DFT results

* TaPd (space group P4/mmm): DFT-r2SCAN lowest q = 0 optical phonon frequency ν_opt (minus sign if imaginary) 126.2 cm⁻¹, average linear CTE at 300 K 8.363 ×10⁻⁶ K⁻¹, in-plane (⊥ c) coefficient of linear thermal expansion at 300 K 8.769 ×10⁻⁶ K⁻¹, linear thermal expansion coefficient parallel to the c axis at 300 K 7.553 ×10⁻⁶ K⁻¹, mean Gruneisen parameter ⟨γ⟩ (300 K) 2.219, isobaric heat capacity at 300 K 49.76 J/(mol K)